DFT results

r²SCAN+U gives RbCo(SO$_4$)$_2$ [#2] an electron mass (at 8° from [110]) of 31 m_e.
r²SCAN predicts that ZrTi$_2$InC [#123] has an electrons per atom (filled shells, Zr 4d) of 3.1, a band centre from the Fermi level (filled shells, Zr 4d) of -2.46 eV, an electrons per atom (filled shells, Ti 3d) of 2.8, a band centre from the Fermi level (filled shells, Ti 3d) of -1.97 eV, an electrons per atom (filled shells, In 5s) of 1.2 and a band centre from the Fermi level (filled shells, In 5s) of -6.47 eV.